Calculated properties

Task: estimate the r²SCAN+rVV10 result for the BaAu2O4(112)/cubic ZnS(110) interface.
Answer: minimum atom–atom distance between film and substrate 1.90 angstrom

Q: What does r²SCAN+rVV10 give for the BeSe(110)/Cu2O(110) interface?
A: The minimum atom–atom distance between film and substrate is 1.52 angstrom.

Task: estimate the r²SCAN+rVV10 result for the CoSn2(110)/MgSb2O6(101) interface.
Answer: minimum atom–atom distance between film and substrate 1.82 angstrom and dipole potential step across the interface -1.27 eV

Q: What does r²SCAN+rVV10 give for the Hf(10-10)/Sm2O2Te(101) interface?
A: The minimum atom–atom distance between film and substrate is 2.01 angstrom and the dipole potential step across the interface is 2.55 eV.

Task: estimate the r²SCAN+rVV10 result for the Ta2N(10-10)/AlPO4(10-10) interface.
Answer: minimum atom–atom distance between film and substrate 2.18 angstrom

Task: estimate the r²SCAN+rVV10 result for P63/mmc Ti2AlN(0001) on F-43m InAs(111)A.
Answer: minimum atom–atom distance between film and substrate 2.59 angstrom and dipole potential step across the interface 0.76 eV

Q: What does r²SCAN+rVV10 give for the AgInTe2(001)/CdZnTe2(001) [zincblende (100)] interface, fit 4?
A: The d_min across the interface is 2.65 angstrom.

Task: estimate the r²SCAN+rVV10 result for the CsAuCl3(001)/SiO2(001) [P4_12_12] interface.
Answer: minimum atom–atom distance between film and substrate 2.01 angstrom